Simulation summary

formula  space group  functional  result
La₂Ir₂Ni  Immm  r2SCAN  conventional cell volume 210.0 Å³; number of formula units Z 2
TaSi₃CGe₃  R3m  MACE-MPA-0 (machine-learned potential)  cell volume V (hexagonal axes, Z = 3) 455.5 Å³; volume per atom 18.98 Å³
YAuO₂  P6₃/mmc  MACE-MPA-0 (machine-learned potential)  unit cell volume (8 atoms) 136.7 Å³
La₄SbP₃  Pm-3m  PET-MAD-S 1.6 (machine-learned potential)  volume of the conventional unit cell 234.7 Å³; number of formula units Z 1
Hg3Zn5S5Se3  P3m1  HSE06  cell volume 372.7 Å³; number of atoms in the cell 16
Rb₇CrAs₄  Pmn2₁  PBE  unit-cell volume (Z = 2) 900.0 Å³
Lu₄SnC₂Sb  P-6m2  BEEF-vdW  conventional cell volume (Z = 1) 166.5 Å³; volume per atom 20.81 Å³
PbZnSeTe  P2/m  PBEsol  volume of the conventional unit cell (8 atoms) 203.4 Å³